Simulation summary

Task: estimate the PBEsol+DMFT at 600 K with a fixed double counting result for CoHfSi in Pnma.
Answer: relative DMFT spectral weight of the magnetic ions at the poorer gap edge (taken as 0 for no gap or a gap set by a wide band) 0.00 %

Q: What does HISS give for a neutral vacant O site ($\mathrm{Vac_{O}}$) (site 5 of 6) in BLiO$_3$Zn in P-1 (48 atoms per supercell)?
A: The theoretical widest gap in the density of states around E$_F$ is 4.985 eV and the theoretical HOMO-LUMO gap is 4.985 eV.

Task: estimate the r2SCAN+rVV10 result for C$_8$H$_8$N$_2$O in P-1.
Answer: average electron effective mass 2.50 mₑ

Q: What does r2SCAN+rVV10 give for amorphous 57.5In$_2$O$_3$–42.5SiO$_2$ (mol%) (remark: a learned potential made the glass)?
A: The mass density (ρ) is 5.75 g/cm^3.

Task: estimate the r2SCAN+DMFT at 600 K, paramagnetic result for Cr$_5$N$_4$Zn in Cmcm (double counting: following, bands: r2scan, kelvin: 600).
Answer: band gap of the paramagnetic state from DMFT 0.0 eV, DMFT local moment m$_{loc}$ on long timescales 2.69 μ_B and instantaneous local moment from dynamical mean-field theory 2.93 μ_B

Q: What does DFT-r2SCAN give for α-CoI$_2$?
A: The theoretical E$_g$^dir is 1.08 eV.

Q: What does PBEsol+DMFT give for S$_5$SeTaTi$_2$ in P3m1?
A: The maximum dynamically screened moment of a d shell in the paramagnetic state is 0.068 μ_B, the instantaneous d-shell moment (maximum over sites) is 1.474 μ_B and the mass enhancement m*/m is 1.001.

Task: estimate the r2SCAN with HSE06 band edges result for antisite Ga on the Sr sublattice ($\mathrm{Ga_{Sr}}$) in GaNbO$_6$Sr$_2$ in I4/m (under the most favorable growth conditions for the defect).
Answer: charge-state 0 formation energy (E$_F$ at the VB maximum) 2.58 eV and charge-state -1 formation energy (E$_F$ at the VB maximum) 5.36 eV